Formula, Space group, Functional, Interband ε2 at 3 eV, Interband ε2 at 5 eV
HfNiPdAl, No. 186, r²SCAN, 15, 8.3